Calculated properties

Crystal & Symmetry & System & Method & Result \\
\hline
tetragonal Au1 La1 Pd1 Ti2 & No. 107 & - & PBEsol & density of electronic states g(E) within roughly 0.2 eV on either side of the Fermi level 1.320 states/eV per atom; G$_{Hill}$ 23.78 GPa; aggregate Young's modulus Y (VRH) 66.46 GPa; c$_{11}$ 147.1 GPa; c$_{12}$ 74.90 GPa; c$_{13}$ 101.5 GPa \\
orthorhombic ordered PbGe$_{0.4}$Sn$_{0.6}$ & No. 44 & +2% (010) biaxial strain & r2SCAN & density of electronic states g(E) within roughly 0.2 eV on either side of the Fermi level 0.214 states/eV per atom; E$_{strain}$ 5.454 meV/atom; average of the two in-plane principal stresses (tension taken as positive) 1.186 GPa \\
HfGeS & P4/nmm & - & r2SCAN+rVV10 & density of electronic states g(E) within roughly 0.2 eV on either side of the Fermi level 0.158 states/eV per atom \\
cubic Cu1 Mo1 & No. 221 & - & HSE06 & density of electronic states g(E) within roughly 0.2 eV on either side of the Fermi level 0.844 states/eV per atom; mean magnitude of the group velocity on the Fermi surface 5.584 10⁵ m/s \\
trigonal S4 Te2 Zr3 & No. 156 & - & r2SCAN+D3(BJ) & density of electronic states g(E) within roughly 0.2 eV on either side of the Fermi level 0.205 states/eV per atom \\
tetragonal Co3 Pt1(100) surface & No. 139 & 5.4 Å thin film & PBEsol & density of electronic states g(E) within roughly 0.2 eV on either side of the Fermi level 1.591 states/eV per atom; spin polarization ratio near the Fermi energy -76.32 %; maximum site-projected spin moment 1.951 Bohr magnetons \\
Y3PSb2 & I4/mmm & - & r2SCAN+SOC & density of electronic states g(E) within roughly 0.2 eV on either side of the Fermi level 0.096 states/eV per atom \\